1. Rb3Ta(O2)4 (rubidium tetraperoxotantalate) in I-42m, at 300 K: r2SCAN meta-GGA frequency at which the normalised accumulated lattice thermal conductivity reaches 50% 37 cm^-1
2. BaSrAg2As2 in P-3m1, at 300 K: r2SCAN+rVV10 frequency at which the normalised accumulated lattice thermal conductivity reaches 50% 49 cm^-1, frequency at which the normalised accumulated lattice thermal conductivity reaches 90% 88 cm^-1
3. Sn2S3 (ditin trisulfide) in P2_1/m, at 300 K: r2SCAN+rVV10 frequency at which the normalised accumulated lattice thermal conductivity reaches 50% 33 cm^-1, frequency at which the normalised accumulated lattice thermal conductivity reaches 90% 108 cm^-1
4. GaMoO4 in I4_1md, at 300 K: r2SCAN+U frequency at which the normalised accumulated lattice thermal conductivity reaches 50% 84 cm^-1, frequency at which the normalised accumulated lattice thermal conductivity reaches 90% 225 cm^-1
5. CeSi3N5 in P2_12_12_1, at 600 K: r2SCAN meta-GGA frequency at which the normalised accumulated lattice thermal conductivity reaches 50% 64 cm^-1, frequency at which the normalised accumulated lattice thermal conductivity reaches 90% 407 cm^-1
6. LaCrIrO6 in P-31c, at 600 K: r2SCAN+U frequency at which the normalised accumulated lattice thermal conductivity reaches 50% 63 cm^-1, frequency at which the normalised accumulated lattice thermal conductivity reaches 90% 260 cm^-1
7. Fe12O13 in P1, at 300 K: r2SCAN+U frequency at which the normalised accumulated lattice thermal conductivity reaches 50% 69 cm^-1, frequency at which the normalised accumulated lattice thermal conductivity reaches 90% 140 cm^-1
8. A-type praseodymium sesquioxide in P-3m1, at 600 K: r2SCAN meta-GGA frequency at which the normalised accumulated lattice thermal conductivity reaches 50% 69 cm^-1, frequency at which the normalised accumulated lattice thermal conductivity reaches 90% 342 cm^-1
9. RbKZn2Sb2 in P-3m1, at 300 K: r2SCAN+rVV10 frequency at which the normalised accumulated lattice thermal conductivity reaches 50% 46 cm^-1, frequency at which the normalised accumulated lattice thermal conductivity reaches 90% 111 cm^-1
10. ZrP2S6 in P4_2/m, at 600 K: r2SCAN meta-GGA frequency at which the normalised accumulated lattice thermal conductivity reaches 50% 35 cm^-1, frequency at which the normalised accumulated lattice thermal conductivity reaches 90% 104 cm^-1
11. Fe2P2O7 in P21/c, at 300 K: r2SCAN+U frequency at which the normalised accumulated lattice thermal conductivity reaches 50% 82 cm^-1, frequency at which the normalised accumulated lattice thermal conductivity reaches 90% 270 cm^-1
12. B2 VRu in Pm-3m, at 300 K: r2SCAN meta-GGA frequency at which the normalised accumulated lattice thermal conductivity reaches 50% 118 cm^-1, frequency at which the normalised accumulated lattice thermal conductivity reaches 90% 217 cm^-1